First-principles data

tetragonal La2FeRhSi2 (space group P-4m2, tetragonal) | DFT-r2SCAN | electrons per atom (filled shells, La 5d) 2.3 | band centre from the Fermi level (filled shells, La 5d) -2.01 eV | electrons per atom (filled shells, La 4f) 0.2 | band centre from the Fermi level (filled shells, La 4f) -1.79 eV | electrons per atom (filled shells, Fe 3d) 6.8 | band centre from the Fermi level (filled shells, Fe 3d) -2.19 eV
monoclinic LaCuMnSe3 (space group P21/m, monoclinic) | DFT-r2SCAN | electrons per atom (filled shells, La 5d) 1.8 | electrons per atom (filled shells, La 4f) 0.2 | band centre from the valence band top (filled shells, La 4f) -1.73 eV | electrons per atom (filled shells, Cu 3d) 9.7 | band centre from the valence band top (filled shells, Cu 3d) -2.16 eV | electrons per atom (filled shells, Mn 3d) 5.3
CeMn2Al10 (space group Cmcm) | DFT-r2SCAN | electrons per atom (filled shells, Ce 5d) 2.6 | band centre from the Fermi level (filled shells, Ce 5d) -2.68 eV | electrons per atom (filled shells, Ce 4f) 1.1 | band centre from the Fermi level (filled shells, Ce 4f) -0.44 eV | electrons per atom (filled shells, Mn 3d) 6.0 | band centre from the Fermi level (filled shells, Mn 3d) -2.15 eV
triclinic Ag7Te6F31 (space group P1, triclinic) | DFT-r2SCAN | electrons per atom (filled shells, F 2p) 5.6 | band centre from the valence band top (filled shells, F 2p) -4.42 eV
AgMnOS (space group P4/nmm) | DFT-r2SCAN | electrons per atom (filled shells, Ag 4d) 9.8 | band centre from the Fermi level (filled shells, Ag 4d) -3.67 eV | electrons per atom (filled shells, Mn 3d) 5.1 | band centre from the Fermi level (filled shells, Mn 3d) -3.33 eV | electrons per atom (filled shells, O 2p) 5.1 | band centre from the Fermi level (filled shells, O 2p) -5.35 eV
tetragonal Ba2ZnBi5 (space group I4mm, tetragonal) | r2SCAN+rVV10 | electrons per atom (filled shells, Bi 6p) 3.7 | band centre from the Fermi level (filled shells, Bi 6p) -2.24 eV
TiSnS2 (space group P63/mmc) | DFT-r2SCAN | electrons per atom (filled shells, Ti 3d) 2.8 | band centre from the Fermi level (filled shells, Ti 3d) -2.74 eV | electrons per atom (filled shells, Sn 5s) 1.7 | band centre from the Fermi level (filled shells, Sn 5s) -6.51 eV | electrons per atom (filled shells, Sn 5p) 2.1 | electrons per atom (filled shells, S 3p) 4.6
tetragonal Ba6Zn6ZrS14 (space group I4/mcm, tetragonal) | r2SCAN+rVV10 | electrons per atom (filled shells, Ba 5p) 6.0 | band centre from the valence band top (filled shells, Ba 5p) -12.18 eV | electrons per atom (filled shells, Zn 3d) 10 | band centre from the valence band top (filled shells, Zn 3d) -6.32 eV | electrons per atom (filled shells, Zr 4d) 2.7 | electrons per atom (filled shells, S 3p) 5.3
monoclinic Ba2Y3Te6 (space group C2/m, monoclinic) | r2SCAN+rVV10 | electrons per atom (filled shells, Ba 5p) 6.0 | band centre from the Fermi level (filled shells, Ba 5p) -14.77 eV | electrons per atom (filled shells, Y 4d) 1.9 | electrons per atom (filled shells, Te 5s) 1.7 | band centre from the Fermi level (filled shells, Te 5s) -11.92 eV | electrons per atom (filled shells, Te 5p) 4.9
triclinic scandium sesquisulfide (space group P-1, triclinic) | DFT-r2SCAN | electrons per atom (filled shells, Sc 3d) 1.6 | electrons per atom (filled shells, S 3p) 4.8 | band centre from the valence band top (filled shells, S 3p) -2.22 eV
trigonal CsRbTiF6 (space group P312, trigonal) | DFT-r2SCAN | electrons per atom (filled shells, Cs 5p) 6.0 | band centre from the valence band top (filled shells, Cs 5p) -4.20 eV | electrons per atom (filled shells, Rb 4p) 6.0 | band centre from the valence band top (filled shells, Rb 4p) -6.57 eV | electrons per atom (filled shells, Ti 3d) 1.7 | band centre from the valence band top (filled shells, Ti 3d) -2.19 eV
trigonal BaMnPuO6 (space group P-31c, trigonal) | r2SCAN+U | electrons per atom (filled shells, Ba 5p) 5.9 | band centre from the valence band top (filled shells, Ba 5p) -10.69 eV | electrons per atom (filled shells, Mn 3d) 4.8 | band centre from the valence band top (filled shells, Mn 3d) -4.02 eV | electrons per atom (filled shells, Pu 6d) 1.5 | band centre from the valence band top (filled shells, Pu 6d) -3.73 eV